Calculated properties

Formula & Symmetry & Method & Mean interband ε2 from 800 to 2500 nm \\
\hline
ScAg$_3$ & Pm$\bar{3}$n & DFT (r2SCAN) & 23 \\
CaZr$_2$Ir$_2$ & I4/mmm & DFT (r2SCAN) & 19 \\
C40 TaSi$_2$ & - & DFT (r2SCAN) & 15 \\
Ti$_2$CuZn & P4/mmm & DFT (r2SCAN) & 24 \\